Simulation summary

BaCrCoP2 (#119) by r2SCAN => nearest-neighbour bond length d(Co–P) 2.30 Å, nearest-neighbour bond length d(Cr–P) 2.30 Å, nearest-neighbour bond length d(Ba–P) 3.38 Å
BaSb2B4O12(10-1) surface (#15), half a plane of O termination above half a plane of O, B, half a plane of O, O, O, half a plane of O and B, from the bulk band edges by HSE06 => conduction band minimum below the vacuum level 3.5 eV
Cu3Au-type TiPt3 by PBEsol + SOC => plasma energy ħω_p 2.2 eV, RMS Fermi speed 0.34 ×10⁶ m/s, D(EF) including both spins 0.23 per eV per atom, λep 0.09, electron–phonon transport coupling constant λtr 0.08, phonon energy at 50% of the integrated transport EPC strength λtr 17 meV
CsK2AgCl4 (#63) by r²SCAN+rVV10 => energy above the ground-state hull 21 meV atom⁻¹, cohesion energy 3.26 eV/atom, volumetric mass density 3.05 g/cm^3
Li2PbNpS4 (P2/m) by r2SCAN => enthalpy of formation -1.4 eV/atom
Bi2Zn2Mn3In4Te8 (#164) by r²SCAN+rVV10 => largest site-resolved magnetic moment 4.46 Bohr magnetons, magnetisation μ0M 0.00 T, magnitude of the spin polarization at the Fermi level 0.00 %, FM stabilisation energy against the most favourable competing order -65 meV per magnetic atom
Mn2AlPb (#107) by HSE12s => calculated band gap 0.0 eV
Na5MnO4 (Pmn21) by r²SCAN+U and HSE06 => maximum TSM electromechanical coupling k² 7.0 %, maximum effective transverse piezoelectric coefficient e31,f 0.36 C/m², highest piezoelectric harvester figure of merit 1.9 GPa
BaSr3Pt4Te4 (C2/m), -1% uniaxial strain along [010] by r²SCAN+D3(BJ)-ATM => average volume per atom 27 Å³/atom
VMnRu (#107) by r2SCAN => net spin moment 0.0 μB per atom
KLuP2O7 (#14) by r2SCAN => phonon contribution to the Helmholtz free energy (T = 50 K) 85 meV atom⁻¹, phonon contribution to the Helmholtz free energy (T = 100 K) 83 meV atom⁻¹, phonon contribution to the Helmholtz free energy (T = 200 K) 72 meV atom⁻¹, phonon contribution to the Helmholtz free energy (T = 298 K) 54 meV atom⁻¹, phonon contribution to the Helmholtz free energy (T = 600 K) -33 meV atom⁻¹, phonon contribution to the Helmholtz free energy (T = 1000 K) -200 meV atom⁻¹
K2ZnBr4 (P21/m), holes by HSE06 + SOC => peak τ-scaled power factor σS²/τ at 300 K 9.9 ×10¹⁰ W/(m K² s), peak τ-scaled power factor σS²/τ at 600 K 22 ×10¹⁰ W/(m K² s), peak τ-scaled power factor σS²/τ at 900 K 27 ×10¹⁰ W/(m K² s)
Mg2Pt3Ga2 (#166) by r2SCAN => imaginary dielectric function ε2 (interband only) at 3 eV 8.8, imaginary dielectric function ε2 (interband only) at 5 eV 6.2
RbGaZrCl6 (#163) by r²SCAN+rVV10 => occupation n_4p per Rb atom 6.0, centroid of the occupied Rb 4p PDOS (E_VBM = 0) -9.46 eV, occupation n_4s per Ga atom 1.9, centroid of the occupied Ga 4s PDOS (E_VBM = 0) -2.23 eV, occupation n_4p per Ga atom 0.8, occupation n_4d per Zr atom 2.4
C8H12 (#15) by r²SCAN+D3(BJ) => calculated direct band gap 6.273 eV
NiMoO4 (#63) by r²SCAN+U => isochoric specific heat capacity (298 K) 0.507 kJ/(kg K)